DFT results

## triclinic CuSrLiClF5 [#1]
HISS results
computed VBM–CBM gap: 3.23 eV

## monoclinic aluminum tantalate [#12]
r²SCAN results
computed VBM–CBM gap: 4.64 eV

## orthorhombic sodium pentafluorotellurate(IV) [#62]
HSE results
computed VBM–CBM gap: 6.88 eV

## MoO2Cl2 [C2/m]
HSE results
computed VBM–CBM gap: 2.99 eV

## trigonal dititanium nitride [#164], shear strain of +1.2% between the [11-20] and [1-100] directions
MS-B86bl results
computed VBM–CBM gap: 0.00 eV

## rhombohedral HgCd2O3 [#166], (10-10)-oriented surface, 4.9 Å thin film
r²SCAN+D4 results
computed VBM–CBM gap: 0.00 eV

## InNbTe2 [P-6m2]
HSE results
computed VBM–CBM gap: 0.00 eV

## NaAg2CeCl8 [P2/m]
r²SCAN+rVV10 results
computed VBM–CBM gap: 0.10 eV

## orthorhombic Al2NAs [#51]
HSE06+D3 results
computed VBM–CBM gap: 0.70 eV

## rhombohedral GdHIF [#166]
HSE results
computed VBM–CBM gap: 4.37 eV

## W3MoSe4Te4 [Cm], +2% uniaxial strain along [100], other dimensions held
optB88-vdW results
computed VBM–CBM gap: 0.95 eV

## Rb2PrCl5 [Pnma]
r²SCAN+rVV10 results
remark: 4f levels left out
computed VBM–CBM gap: 5.26 eV